Calculations on As on the Mo site in α-MoO₃ (doped with 25% arsenic) with rVV10 yield a total spin moment ms of the cell of 0.988 μB and a maximum atom-resolved spin moment of 0.509 μB.
Calculations on a neutral Zr-site vacancy in BaZrSiO₅ in C2/c, no. 15 (supercell of 32 atoms) with BEEF-vdW yield a total spin moment ms of the cell of 4 μB and a maximum atom-resolved spin moment of 1.004 μB.
With r²SCAN+rVV10, we obtain for Nb substituting for Sn in SnSb2Te4 in R-3m (1 in 4) a total spin moment ms of the cell of 3 μB and a maximum atom-resolved spin moment of 2.100 μB.
With WC, we obtain for Pt on the Cd site in zinc-blende CdS (substituted fraction x = 1/16) a total spin moment ms of the cell of 2 μB and a maximum atom-resolved spin moment of 0.871 μB.
With rev-vdW-DF2, we obtain for Te on the As site in BaPdAsO₅ in C2/c, no. 15 (substituted fraction x = 1/4) (remark: doubtful) a total spin moment ms of the cell of 0.000 μB and a maximum atom-resolved spin moment of 0.000 μB.
Calculations on a neutral Cd-site vacancy in a sheet of CdI₂ (supercell of 36 atoms) with PBEsol (remark: doubtful: the moment doesn't fit the electron count, so bands are partly filled on this k-mesh) yield a total spin moment ms of the cell of 1.75 μB and a maximum atom-resolved spin moment of 0.128 μB.
With r2SCAN, we obtain for a neutral Ba-site vacancy (3-fold site) in Ba₂GaSnP in P-1, no. 2 (supercell of 30 atoms) (remark: doubtful: the moment doesn't fit the electron count, so bands are partly filled on this k-mesh) a total spin moment ms of the cell of 1.005 μB and a maximum atom-resolved spin moment of 0.180 μB.
With mBJ, we obtain for Zn on the Ag site in Ag₂PtF₆ in R-3, no. 148 (substituted fraction x = 1/8) a total spin moment ms of the cell of 1 μB and a maximum atom-resolved spin moment of 0.218 μB.
With r2SCAN, we obtain for a neutral In-site vacancy in In₃GaAl₂N₆ in R3, no. 146 (supercell of 24 atoms) a total spin moment ms of the cell of 3 μB and a maximum atom-resolved spin moment of 0.610 μB.
With optB88-vdW, we obtain for a neutral Ga-site vacancy in GaAl₅As₂Sb₄ in P3m1, no. 156 (supercell of 48 atoms) (remark: doubtful: the moment doesn't fit the electron count, so bands are partly filled on this k-mesh) a total spin moment ms of the cell of 0.519 μB and a maximum atom-resolved spin moment of 0.086 μB.
With PBEsol, we obtain for Cd on the Ga site (site 7 of 7) in Ga₇P₂As₃Sb₂ in P1, no. 1 (substituted fraction x = 1/14) (remark: doubtful) a total spin moment ms of the cell of 0.189 μB and a maximum atom-resolved spin moment of 0.034 μB.
Calculations on As on the S site (site 2 of 6) in AgP₂BiS₆ in P-1, no. 2 (substituted fraction x = 1/24) with LDA yield a total spin moment ms of the cell of 1 μB and a maximum atom-resolved spin moment of 0.559 μB.
Calculations on Al on the Si site (site 4 of 4) in HfSi₂C₃ in P3m1, no. 156 (doped with 25% aluminum) with r2SCAN (remark: doubtful) yield a total spin moment ms of the cell of 0.094 μB and a maximum atom-resolved spin moment of 0.054 μB.
With r²SCAN+rVV10, we obtain for Ca on the K site in K₂Li₂ThS₄ in C2/m, no. 12 (substituted fraction x = 1/8) (remark: doubtful: the moment doesn't fit the electron count, so bands are partly filled on this k-mesh) a total spin moment ms of the cell of 0.556 μB and a maximum atom-resolved spin moment of 0.097 μB.
Calculations on Cu substituting for Mg in KMg4Sb3 in P4/mmm (1 in 16) with HSE06 (remark: doubtful) yield a total spin moment ms of the cell of 1 μB.